Calculated properties

Compound  Symmetry  Functional  Result
TlLiBr$_2$  P4/mmm, #123  PET-OMAD-S (machine-learned potential)  volume of the conventional unit cell 306.6 Å³; number of atoms in the cell 12; volume per atom 25.55 Å³
Cd$_2$SiGeO$_6$  R-3, #148  DFT-PBE  volume of the conventional unit cell (hexagonal axes) 308.4 Å³; number of formula units Z 3; volume per atom 10.28 Å³